{"compound": "AlAsO₃", "space_group": "R3̄", "method": "r2SCAN, of the electrons alone, at long wavelengths", "optical birefringence": 0.114, "refr. index": 1.819}
{"compound": "Fe₂TiO₅", "space_group": "Cc", "method": "HSE06, on the structure from r2SCAN+U, of the electrons alone, at long wavelengths", "optical birefringence": 0.067, "refr. index": 2.384, "expt.": "Fe2TiO5 (pseudobrookite, Cmcm): refractive index = 2.39 (at 589 nm)"}
{"compound": "SrV₃O₇", "space_group": "Pmmn", "method": "HSE06, on the structure from r2SCAN+U, of the electrons alone, at long wavelengths", "optical birefringence": 0.035, "refr. index": 1.870}
{"compound": "pyrochlore Sm₂Zr₂O₇", "method": "r2SCANh, of the electrons alone, at long wavelengths", "optical birefringence": 0.000, "refr. index": 2.052}